Computed values

compound & space group & system & method & remark & result \\
\hline
Cu$_2$CdSiSe$_2$S$_2$ & C2 & electrons in the conduction band & HSE06 + spin-orbit coupling & - & highest power factor over relaxation time (with a coefficient of at least 100 microvolt per K, 900 K) 8.5 ×10¹⁰ W/(m K² s) \\
NiSb(10-10)/Y$_5$Si$_3$(10-10) interface & - & - & r²SCAN+rVV10 & - & work of separation 2.26 J/m²; shortest distance across 2.74 Å; contact potential 1.79 eV \\
NaLuF4 & P3 & - & hybrid DFT (HSE06) & - & calculated least direct gap 9.80 eV \\
Sc$_3$Fe$_4$P$_4$ & Immm & - & DFT (r2SCAN) & - & largest spin moment within a sphere 2.21 μB; mean spin splitting in the top 1 eV of filled states 0.075 eV; mean spin splitting in the bottom 1 eV of empty states 0.078 eV; largest spin polarisation of a current 22 %; best other order less best altermagnet 4.1 meV per magnetic atom \\
HfTi$_3$As$_2$ & I4mm & - & DFT (r2SCAN) & - & bulk modulus 148 GPa \\
C$_7$H$_8$MnO$_7$ & P3$_2$21 & - & r²SCAN+rVV10 & - & energy above hull 163 meV/atom; cohesive energy 4.96 eV/atom; density 1.71 g/cm³ \\
Cs$_2$Na$_2$ThO$_4$ & C2/m & - & DFT (r2SCAN) & - & field gradient Vzz (Cs) -15.8 ×10²¹ V/m²; field gradient's asymmetry (Cs) 0.68; quadrupole coupling size (Cs) 1.31 MHz; highest NQR line (Cs) 0.268 MHz; field gradient Vzz (Na) 1.73 ×10²¹ V/m²; field gradient's asymmetry (Na) 0.63 \\
Pb$_3$GeO$_5$ & P2$_1$ & interstitial Ge, in the growth that favours it most & r²SCAN with HSE06 band edges & further charges may be stable & formation energy with Fermi level at valence band top (charge +4) -4.36 eV; formation energy with Fermi level at valence band top (charge +3) -2.43 eV; formation energy with Fermi level at valence band top (charge +2) -1.38 eV; formation energy with Fermi level at valence band top (charge +1) 1.28 eV; formation energy with Fermi level at valence band top (charge 0) 3.38 eV \\
TiRh$_2$Zn & P4/mmm & - & PET-MAD-S 1.6 (machine-learned potential) & - & shear modulus (Hill average) 71.89 GPa; Young's modulus (Hill average) 189.8 GPa; elastic constant C11 250.8 GPa; elastic constant C12 180.5 GPa; elastic constant C13 109.8 GPa; elastic constant C33 279.9 GPa \\
Al$_2$B$_6$N$_5$P$_3$ & P3m1 & +1% uniaxial strain along [1-100] & GFN1-xTB (tight binding) & - & volume 10 Å³/atom \\
Sr$_2$TiPd$_4$Sb$_3$ & P-4m2 & - & DFT (r2SCAN) & - & electrons per atom (filled shells, Sb 5p) 3.9; band centre from the Fermi level (filled shells, Sb 5p) -3.31 eV \\
Ra$_3$H & P6$_3$22 & (10-10) surface & DFT (r2SCAN) & - & adsorption energy of whole N2 in r2SCAN -2.09 eV \\